SrGeH6 (Fm-3m) was studied in GGA-PBEsol, where its volume of the unit cell (32 atoms) equals 521.5 Å³ and its volume per atom equals 16.30 Å³.
K₂PbSnI₂Cl₄ (P2₁/c) was studied in r²SCAN+rVV10, where its volume of the unit cell (20 atoms) equals 688.4 Å³.
Sc₂Ni₃ (Cmce) was studied in HSE, where its unit cell volume (20 atoms) equals 299.6 Å³.
CeAu2Cd (Fm-3m) was studied in r²SCAN, where its conventional cell volume equals 359.8 Å³ and its number of formula units Z equals 4.
Within r²SCAN, Ho₄PtCu₃ (Pm) is found to have a volume of the unit cell (Z = 1) of 167.8 Å³.
GaAl₂BSb₄ (Amm2) was studied in DFT-LDA, where its cell volume V (Z = 2) equals 405.6 Å³.
Within HSE, Li₂CdI₄ (C2/m) is found to have a volume of the unit cell of 487.1 Å³ and a number of formula units Z of 2.
InAl₃N₄ (P3m1) was studied in GGA-PBEsol, where its unit-cell volume equals 93.16 Å³, its number of formula units Z equals 1 and its volume per atom equals 11.64 Å³.
Within PET-OMat-S (machine-learned potential), CaNi₄Ga₆ (P6̄m2) is found to have a unit cell volume (11 atoms) of 166.7 Å³ and a volume per atom of 15.15 Å³.
cubic CsO₄Cl was studied in r²SCAN, where its volume of the unit cell equals 484.8 Å³ and its number of formula units Z equals 4.
Li₂HP₃O₉ (P1) was studied in r²SCAN, where its unit cell volume (30 atoms) equals 308.4 Å³ and its volume per atom equals 10.28 Å³.
Zr3Co6Ga2 (Im-3m) was studied in r²SCAN, where its unit-cell volume equals 632.3 Å³ and its number of atoms in the cell equals 44.